VCuBr$_2$F [No. 10]; PET-OMat-S (machine-learned potential); conventional cell volume: 107.5 Å³; number of formula units Z: 1; volume per atom: 21.51 Å³
intermetallic TaTi$_4$W$_5$ [No. 123]; DFT-LDA; conventional cell volume: 153.5 Å³; number of atoms in the cell: 10; volume per atom: 15.35 Å³
Tl2CaPbBr6 [Fm-3m]; HSE; conventional cell volume: 1567 Å³; number of formula units Z: 4; volume per atom: 39.17 Å³
NbGe2 [Fddd]; GGA-PBEsol; conventional cell volume: 383.1 Å³; number of formula units Z: 8; volume per atom: 15.96 Å³
Zn$_2$GeSiN$_4$ [No. 7]; GGA-PBEsol; conventional cell volume: 172.6 Å³; number of formula units Z: 2
cobalt nickel gallium germanide (CoNiGa$_2$Ge) [No. 156]; r²SCAN; conventional cell volume: 67.20 Å³; number of formula units Z: 1; volume per atom: 13.44 Å³
W2TeO9 [Cmmm]; GGA-PBE; conventional cell volume: 363.2 Å³; number of formula units Z: 2
tetragonal magnesium orthotitanate; PBE0; conventional cell volume: 298.8 Å³; number of atoms in the cell: 28
lanthanum manganite [No. 167]; GGA-PBE; conventional cell volume (hexagonal axes): 365.7 Å³; number of formula units Z: 6
CrIrWO6 [P42nm]; r²SCAN+U; conventional cell volume (18 atoms): 192.1 Å³; volume per atom: 10.67 Å³
tantalum bismuth phosphide (Ta$_7$BiP) [No. 38]; r²SCAN+rVV10; conventional cell volume: 331.4 Å³; number of atoms in the cell: 18
PbSi$_7$C$_2$ [No. 8]; GFN1-xTB (tight binding); conventional cell volume (Z = 2): 369.8 Å³; volume per atom: 18.49 Å³
LiEuPSe$_4$ [No. 40]; GGA-PBEsol; conventional cell volume: 676.2 Å³; number of formula units Z: 4; volume per atom: 24.15 Å³
Ga$_5$PAs$_2$Sb$_2$ [No. 119]; GGA-PBEsol; conventional cell volume: 487.0 Å³; number of formula units Z: 2
Ti3Sn7O20 [Cmmm]; r²SCAN; conventional cell volume: 696.0 Å³; number of formula units Z: 2; volume per atom: 11.60 Å³
hafnium zirconium tin selenide (HfZrSnSe$_6$) [No. 146]; BEEF-vdW; conventional cell volume (hexagonal axes, 27 atoms): 776.8 Å³
Sn$_2$CSi$_2$ [No. 160]; r²SCAN; conventional cell volume (hexagonal axes): 647.4 Å³; number of formula units Z: 6
disilver trioxide [No. 43]; HSE; conventional cell volume: 507.7 Å³; number of formula units Z: 8
intermetallic La$_3$PdZn$_3$ [No. 44]; r²SCAN; conventional cell volume (14 atoms): 352.8 Å³; volume per atom: 25.20 Å³
SrPd2Sn2 [P4/nmm]; r²SCAN; conventional cell volume (10 atoms): 232.7 Å³
NaCdClBr$_2$ [No. 11]; MACE-MPA-0 (machine-learned potential); conventional cell volume (10 atoms): 296.8 Å³
Mg2In2TeS4 [P-3m1]; HSE06+D3; conventional cell volume (Z = 1): 209.1 Å³
MgCdSe2 [P4/mmm]; BEEF-vdW; conventional cell volume: 91.60 Å³; number of formula units Z: 1
MgCo$_6$Si$_2$Ge$_4$ [No. 187]; PET-OMat-S (machine-learned potential); conventional cell volume (Z = 1): 166.0 Å³